Simulation summary

Within r²SCAN, MgPd6Ga5 (space group Cmmm) is found to have an ε″ (interband, 3 eV) of 7.5 and an ε″ (interband, 5 eV) of 7.5. Mg2NiPdGa4 (space group Amm2) was studied in r²SCAN, where its ε″ (interband, 0.5 eV) equals 80, its ε″ (interband, 0.75 eV) equals 51, its ε″ (interband, 1 eV) equals 33, its ε″ (interband, 1.25 eV) equals 26, its ε″ (interband, 1.5 eV) equals 20 and its ε″ (interband, 2 eV) equals 14. Bi8Pt3Co (space group P2/m, monoclinic) was studied in r²SCAN+rVV10, where its ε″ (interband, 3 eV) equals 17 and its ε″ (interband, 5 eV) equals 6.4. Al2Ni5Ti (space group I4/mmm, tetragonal) was studied in r²SCAN, where its ε″ (interband, 3 eV) equals 15 and its ε″ (interband, 5 eV) equals 8.9. SnTiHf (space group P63/mmc, hexagonal) was studied in r²SCAN, where its ε″ (interband, 0.5 eV) equals 88, its ε″ (interband, 0.75 eV) equals 58, its ε″ (interband, 1 eV) equals 40, its ε″ (interband, 1.25 eV) equals 32, its ε″ (interband, 1.5 eV) equals 27 and its ε″ (interband, 2 eV) equals 16. Within r²SCAN, Hf4C3As (space group P63/mmc, hexagonal) is found to have an ε″ (interband, 0.5 eV) of 13, an ε″ (interband, 0.75 eV) of 15, an ε″ (interband, 1 eV) of 19, an ε″ (interband, 1.25 eV) of 26, an ε″ (interband, 1.5 eV) of 31 and an ε″ (interband, 2 eV) of 11. Zr4N3 (space group C2/m, monoclinic) was studied in r²SCAN, where its ε″ (interband, 3 eV) equals 10 and its ε″ (interband, 5 eV) equals 4.6. BaMgZn2Ge2 (space group P-3m1) was studied in r²SCAN, where its ε″ (interband, 0.5 eV) equals 20, its ε″ (interband, 0.75 eV) equals 15, its ε″ (interband, 1 eV) equals 17, its ε″ (interband, 1.25 eV) equals 20, its ε″ (interband, 1.5 eV) equals 17 and its ε″ (interband, 2 eV) equals 21. Nb3TaHf (space group Cmcm, orthorhombic) was studied in r²SCAN, where its ε″ (interband, 3 eV) equals 16 and its ε″ (interband, 5 eV) equals 17. AgLaSrSi3 (space group Fmmm, orthorhombic) was studied in r²SCAN, where its ε″ (interband, 3 eV) equals 15 and its ε″ (interband, 5 eV) equals 7.9. C14 Zn2Ti was studied in r²SCAN, where its ε″ (interband, 0.5 eV) equals 50, its ε″ (interband, 0.75 eV) equals 44, its ε″ (interband, 1 eV) equals 36, its ε″ (interband, 1.25 eV) equals 30, its ε″ (interband, 1.5 eV) equals 29 and its ε″ (interband, 2 eV) equals 19. Within r²SCAN, IrRu3Hf4 (space group I4/mmm, tetragonal) is found to have an ε″ (interband, 0.5 eV) of 56, an ε″ (interband, 0.75 eV) of 30, an ε″ (interband, 1 eV) of 22, an ε″ (interband, 1.25 eV) of 19, an ε″ (interband, 1.5 eV) of 17 and an ε″ (interband, 2 eV) of 19.